Calculated properties

Q: What does r2SCAN + SOC give for electrons as charge carriers in NaCl-type lanthanum nitride (remark: The undoped crystal's own electrons and holes change the coefficient by 10 μV/K or more up to 10¹⁹ per cm³ at 300 K, up to 10²⁰ at 600 K and up to 10²⁰ at 900 K, and the second set's often at heavier doping and lower temperature too. Those values hang on the gap, and on giving electrons and holes the same relaxation time. r2SCAN usually makes a gap too narrow. HSE06 gives these bands a gap of 0.65 eV)?
A: The Seebeck coefficient (1e+18 cm⁻³ doping, 600 K) is -82 uV/K, the Seebeck coefficient (1e+19 cm⁻³ doping, 600 K) is -115 uV/K, the Seebeck coefficient (1e+20 cm⁻³ doping, 600 K) is -151 uV/K and the Seebeck coefficient (1e+21 cm⁻³ doping, 600 K) is -54 uV/K.

Q: What does HSE06 give for a lanthanum atom occupying a europium lattice site in melilite-type Eu2MgSi2O7 (sublattice concentration 1/8)?
A: The energy of substitution is 1.24 eV.

Q: What does PBEsol give for titanium molybdenum nitride (TiMoN) (Pmn21)?
A: The polycrystalline longitudinal sound velocity is 7.909 km s⁻¹, the transverse acoustic velocity vT in polycrystalline form is 4.434 km s⁻¹ and the Debye temperature from elastic constants is 645.8 K.

Q: What does r2SCAN give for CaMg6NiO8 (P4/mmm)?
A: The AFM–PM transition temperature TN is 237 K, the mean-field transition temperature TMF is 474 K, the ΘCW is -476 K, the magnon bandwidth is 135 meV, the maximum magnon velocity v_max is 62 km s⁻¹ and the spin-wave velocity along the slowest direction is 11 km s⁻¹.